* HfSiO4 in I41/amd, Si on Hf's site next to Si on Hf's site: r²SCAN (remark: Si_Hf–Si_Hf(+4) may not be converged; the host may rearrange around Si_Hf(+2)) binding energy of the complex for (Si$_{Hf}$-Si$_{Hf}$)$^{••••}$ formed from Si$_{Hf}^{••}$ + Si$_{Hf}^{••}$ (positive if bound) 0.80 eV
* B$_8$O in Cm, holes in the valence band: HSE06 with spin–orbit coupling maximum PF/τ at 300 K with a Seebeck coefficient of at least 100 μV/K in magnitude 3.4 ×10¹⁰ W/(m K² s)